When the Li_Sr defect in orthorhombic SrY2S4 (Pnma) is calculated with HSE06, the transition level ε(+/-) measured from the VBM is 0.34 eV and the transition level ε(+/-) measured down from the CBM is 2.43 eV.